Calculated properties

Al2VO4 (Pma2); r²SCAN+U; cell volume V (Z = 4): 268.2 Å³; volume per atom: 9.580 Å³
AlVC2 (P63mc); PET-OMat-S (machine-learned potential); cell volume (Z = 2): 94.55 Å³